Q: What does PBE give for Pb₃Mg₃S₂Se₄ (No. 99)?
A: The volume of the unit cell is 302.4 Å³, the number of atoms in the cell is 12 and the volume per atom is 25.20 Å³.

Task: estimate the r2SCAN+rVV10 result for ferberite (ferrous tungstate).
Answer: unit-cell volume (12 atoms) 130.7 Å³